HgCdSSe (space group Cm) by HSE06 -> cell volume (16 atoms) 440.5 Å³
MgLa2 (space group P4/mmm) by r2SCAN -> unit cell volume 201.4 Å³, number of atoms in the cell 6
Mn<sub>2</sub>AuSe<sub>4</sub> (space group C2/m) by r2SCAN -> unit-cell volume 339.9 Å³, number of atoms in the cell 14
GaAl<sub>4</sub>P<sub>2</sub>As<sub>3</sub> (space group R3m) by PBEsol -> volume of the unit cell (hexagonal axes) 655.6 Å³, number of formula units Z 3, volume per atom 21.86 Å³
wurtzite cadmium telluride (space group P6<sub>3</sub>mc) by LDA -> conventional cell volume 134.3 Å³, number of formula units Z 2
NiCu<sub>2</sub>Zn (space group P4/mmm) by r2SCAN -> conventional cell volume (Z = 1) 46.21 Å³
CuTa<sub>4</sub>Te<sub>4</sub>Se<sub>4</sub> (space group F-43m) by r2SCAN -> cell volume V (Z = 4) 1279 Å³
GaTeI<sub>7</sub> (space group Cm) by r2SCAN+D4 -> unit cell volume (18 atoms) 851.2 Å³
TiMoCo<sub>6</sub> (space group Pmm2) by r2SCAN (remark: doubtful) -> volume of the unit cell (8 atoms) 93.81 Å³
SrCaZr<sub>2</sub>O<sub>6</sub> (space group I-42m) by r2SCAN -> cell volume V 271.2 Å³, number of formula units Z 2
NbCoMnSi2 (space group I-4m2, #119) by LDA (remark: not the ground state; doubtful) -> conventional cell volume (10 atoms) 125.8 Å³, volume per atom 12.58 Å³
MnPtTe<sub>2</sub> (space group P-3m1) by LDA -> unit cell volume 80.37 Å³, number of formula units Z 1
nickel cobalt sulfide (NiCo<sub>2</sub>S<sub>4</sub>) (space group Fd-3m) by CHGNet 0.3.0 (machine-learned potential) -> unit cell volume (Z = 8) 812.1 Å³
L21 Ru<sub>2</sub>FeSn by r2SCAN -> unit cell volume (Z = 4) 237.2 Å³
rock-salt CaS (space group Fm-3m) by PBEsol -> unit cell volume 178.6 Å³, number of atoms in the cell 8
Ta6WSi (space group Pm-3) by PBEsol -> unit cell volume 135.0 Å³, number of formula units Z 1, volume per atom 16.88 Å³
Nb2TiWC4 (space group P3m1) by LDA -> unit cell volume (Z = 1) 96.71 Å³
Ti<sub>2</sub>InZn (space group P4/mmm) by WC -> cell volume 67.04 Å³, number of formula units Z 1
W<sub>5</sub>Mo<sub>3</sub> (space group P4/mmm) by MS-B86bl -> cell volume V 125.7 Å³, number of atoms in the cell 8
Sr<sub>4</sub>SiTeSe (space group Pnma) by r2SCAN+rVV10 -> volume of the unit cell 963.8 Å³, number of atoms in the cell 28
Bi<sub>6</sub>Ti<sub>3</sub>RuO<sub>18</sub> (space group P1) by r2SCAN -> conventional cell volume 362.9 Å³, number of formula units Z 1, volume per atom 12.96 Å³
CoPd<sub>2</sub>Ni (space group P4/mmm) by EAM (force field) -> unit cell volume (4 atoms) 52.61 Å³
LuBi<sub>2</sub>O<sub>4</sub>Cl (space group P4/mmm) by optB88-vdW -> conventional cell volume 136.6 Å³, number of atoms in the cell 8
Sm2PrMn2Sn2 (space group Cmcm) by PBE -> unit-cell volume 718.8 Å³, number of formula units Z 4
GaAl<sub>2</sub>B<sub>2</sub>Sb<sub>5</sub> (space group R3m) by r2SCAN -> cell volume (hexagonal axes, Z = 3) 741.2 Å³
MnAsS (space group P2<sub>1</sub>/c) by r2SCAN -> cell volume 227.8 Å³, number of formula units Z 4
Zn<sub>3</sub>Pb<sub>5</sub>S<sub>8</sub> (space group Pm) by r2SCAN -> unit cell volume (16 atoms) 427.8 Å³
CsSb(PO4)2 (space group P-3) by r2SCAN+rVV10 -> unit cell volume (Z = 1) 183.1 Å³
CaLaPt (space group Pnma) by r2SCAN -> unit-cell volume 334.8 Å³, number of atoms in the cell 12, volume per atom 27.90 Å³
CaCu<sub>2</sub>TiO<sub>4</sub> (space group C2/c) by HSE06 -> unit-cell volume 417.0 Å³, number of atoms in the cell 32
Pb<sub>3</sub>CdSSe<sub>3</sub> (space group P4mm) by HSE06 -> unit cell volume 217.7 Å³, number of formula units Z 1
CuAu-ordered Ga<sub>2</sub>AsP (space group P-4m2) by PET-OMat-S+D3(BJ) (machine-learned potential) -> unit cell volume 86.04 Å³, number of atoms in the cell 4, volume per atom 21.51 Å³